Calculated properties

r²SCAN+rVV10 predicts that La7Bi3N2 (I4/mmm, tetragonal) has an elastic constant C11 of 117 GPa, an elastic constant C12 of 31.9 GPa, an elastic constant C13 of 40.2 GPa, an elastic constant C33 of 118 GPa, an elastic constant C44 of 23.3 GPa and an elastic constant C66 of 36.4 GPa.

r2SCAN gives HfZrSn4 (Amm2, orthorhombic) an elastic constant C11 of 165 GPa, an elastic constant C12 of 78.8 GPa, an elastic constant C13 of 63.9 GPa, an elastic constant C22 of 155 GPa, an elastic constant C23 of 54.9 GPa and an elastic constant C33 of 118 GPa.

r2SCAN gives Y2Pd3ZnGa4 (P-4m2, tetragonal) an elastic constant C11 of 120 GPa, an elastic constant C12 of 101 GPa, an elastic constant C13 of 104 GPa, an elastic constant C33 of 148 GPa, an elastic constant C44 of 39.1 GPa and an elastic constant C66 of 29.8 GPa.

r2SCAN gives TaMn4Zn (F-43m) an elastic constant C11 of 225 GPa, an elastic constant C12 of 73.2 GPa and an elastic constant C44 of 98.6 GPa.

r²SCAN+rVV10 predicts that Cu(O2)F2 (C2/m, monoclinic) has an elastic constant C46 of -1.9 GPa.

r2SCAN gives VNi4Zn (C2/m) an elastic constant C44 of 108 GPa, an elastic constant C55 of 82.9 GPa, an elastic constant C66 of 55.9 GPa, an elastic constant C15 of -22.8 GPa, an elastic constant C25 of -29.1 GPa and an elastic constant C35 of 47.7 GPa.

r2SCAN predicts that Sr2Pd4Ga3Bi (P-4m2, tetragonal) has an elastic constant C11 of 114 GPa, an elastic constant C12 of 57.1 GPa, an elastic constant C13 of 74.7 GPa, an elastic constant C33 of 108 GPa, an elastic constant C44 of 24.7 GPa and an elastic constant C66 of 15.8 GPa.

r2SCAN predicts that RhGaAl2 (Cmcm, orthorhombic) has an elastic constant C44 of 56.9 GPa, an elastic constant C55 of 81.3 GPa and an elastic constant C66 of 67.4 GPa.

r2SCAN predicts that Ca2HfPt7P3 (I-4m2, tetragonal) has an elastic constant C11 of 234 GPa, an elastic constant C12 of 119 GPa, an elastic constant C13 of 130 GPa, an elastic constant C33 of 254 GPa, an elastic constant C44 of 60.2 GPa and an elastic constant C66 of 49.3 GPa.

r²SCAN+rVV10 gives Ba2YMnS5 (Cmc2_1, orthorhombic) an elastic constant C11 of 105 GPa, an elastic constant C12 of 30.2 GPa, an elastic constant C13 of 38.4 GPa, an elastic constant C22 of 55.1 GPa, an elastic constant C23 of 30.8 GPa and an elastic constant C33 of 64.5 GPa.

r2SCAN gives Ca3MgPd3 (Cmcm) an elastic constant C44 of 30.4 GPa, an elastic constant C55 of 24.2 GPa and an elastic constant C66 of 28.5 GPa.

r²SCAN+rVV10 predicts that LiGaBr4 (P2_1/c, monoclinic) has an elastic constant C44 of 8.7 GPa, an elastic constant C55 of 10.0 GPa, an elastic constant C66 of 7.0 GPa, an elastic constant C15 of 2.6 GPa, an elastic constant C25 of -1.0 GPa and an elastic constant C35 of 0.6 GPa.

r²SCAN+rVV10 and r²SCAN predicts that CH3LaO7S (P43) has an elastic constant C11 of 79.2 GPa, an elastic constant C12 of 22.7 GPa, an elastic constant C13 of 30.8 GPa, an elastic constant C33 of 96.6 GPa, an elastic constant C44 of 23.9 GPa and an elastic constant C66 of 7.2 GPa.

r2SCAN gives NbCoRhPt (Pmmm, orthorhombic) an elastic constant C44 of 147 GPa, an elastic constant C55 of 194 GPa and an elastic constant C66 of 140 GPa.

r²SCAN+rVV10 predicts that C8H8Ag2N4O5S (P-1, triclinic) has an elastic constant C45 of -10.3 GPa, an elastic constant C46 of 5.2 GPa and an elastic constant C56 of -4.9 GPa.

r2SCAN predicts that K3SbO4 (P2/c, monoclinic) has an elastic constant C44 of 27.2 GPa, an elastic constant C55 of 41.9 GPa, an elastic constant C66 of 11.1 GPa, an elastic constant C15 of 14.2 GPa, an elastic constant C25 of -10.7 GPa and an elastic constant C35 of -9.0 GPa.

r²SCAN+rVV10 predicts that SnPTe3 (Pc) has an elastic constant C44 of 14.8 GPa, an elastic constant C55 of 13.2 GPa, an elastic constant C66 of 13.6 GPa, an elastic constant C15 of -1.2 GPa, an elastic constant C25 of 3.0 GPa and an elastic constant C35 of 4.4 GPa.

r2SCAN predicts that La2FeAl4Ge2 (I4/mmm, tetragonal) has an elastic constant C11 of 163 GPa, an elastic constant C12 of 36.3 GPa, an elastic constant C13 of 35.2 GPa, an elastic constant C33 of 156 GPa, an elastic constant C44 of 46.6 GPa and an elastic constant C66 of 67.3 GPa.

r2SCAN gives CrRu4Al3 (I4/mmm, tetragonal) an elastic constant C11 of 410 GPa, an elastic constant C12 of 157 GPa, an elastic constant C13 of 162 GPa, an elastic constant C33 of 397 GPa, an elastic constant C44 of 121 GPa and an elastic constant C66 of 128 GPa.

r²SCAN+U gives MnTiV4O12 (C2, monoclinic) an elastic constant C46 of -2.9 GPa.

r2SCAN predicts that Na2SeO3 (P2_1/c, monoclinic) has an elastic constant C46 of -1.2 GPa.

r²SCAN+U gives Sr2NiTaO6 (Fm-3m) an elastic constant C11 of 214 GPa, an elastic constant C12 of 133 GPa and an elastic constant C44 of 97.2 GPa.

r2SCAN gives VB (Pnma) an elastic constant C11 of 553 GPa, an elastic constant C12 of 150 GPa, an elastic constant C13 of 139 GPa, an elastic constant C22 of 641 GPa, an elastic constant C23 of 87.8 GPa and an elastic constant C33 of 636 GPa.

r2SCAN gives Pt3Si2 (Cmcm) an elastic constant C44 of 80.3 GPa, an elastic constant C55 of 76.7 GPa and an elastic constant C66 of 64.4 GPa.

r2SCAN gives BaCaGe (Pnma, orthorhombic) an elastic constant C11 of 58.4 GPa, an elastic constant C12 of 15.0 GPa, an elastic constant C13 of 23.6 GPa, an elastic constant C22 of 61.4 GPa, an elastic constant C23 of 23.9 GPa and an elastic constant C33 of 46.0 GPa.

r2SCAN gives Sc3Zr5 (Pmm2, orthorhombic) an elastic constant C11 of 146 GPa, an elastic constant C12 of 45.4 GPa, an elastic constant C13 of 47.0 GPa, an elastic constant C22 of 141 GPa, an elastic constant C23 of 48.5 GPa and an elastic constant C33 of 135 GPa.

r2SCAN gives Ba2LaCu5S6 (C2/m) an elastic constant C11 of 76.9 GPa, an elastic constant C12 of 40.4 GPa, an elastic constant C13 of 35.7 GPa, an elastic constant C22 of 124 GPa, an elastic constant C23 of 32.1 GPa and an elastic constant C33 of 109 GPa.

r2SCAN gives SrAg4Au2 (Cmmm, orthorhombic) an elastic constant C44 of 31.4 GPa, an elastic constant C55 of 33.3 GPa and an elastic constant C66 of 31.4 GPa.

r2SCAN gives Hf2TiPd4As4 (Pm, monoclinic) an elastic constant C11 of 170 GPa, an elastic constant C12 of 106 GPa, an elastic constant C13 of 96.4 GPa, an elastic constant C22 of 199 GPa, an elastic constant C23 of 120 GPa and an elastic constant C33 of 246 GPa.

r2SCAN predicts that KAlAs2O7 (P-1) has an elastic constant C24 of 19.3 GPa, an elastic constant C25 of -3.5 GPa, an elastic constant C26 of -20.9 GPa, an elastic constant C34 of 14.6 GPa, an elastic constant C35 of -15.4 GPa and an elastic constant C36 of -11.1 GPa.

r²SCAN+rVV10 gives C24H24CoN6O4 (P-1, triclinic) an elastic constant C24 of -11.1 GPa, an elastic constant C25 of -5.0 GPa, an elastic constant C26 of 14.3 GPa, an elastic constant C34 of -10.0 GPa, an elastic constant C35 of 3.7 GPa and an elastic constant C36 of -1.7 GPa.

r2SCAN gives Pd2AsO4 (P-1, triclinic) an elastic constant C44 of 35.9 GPa, an elastic constant C55 of 46.7 GPa, an elastic constant C66 of 28.8 GPa, an elastic constant C14 of 9.7 GPa, an elastic constant C15 of -6.3 GPa and an elastic constant C16 of 0.4 GPa.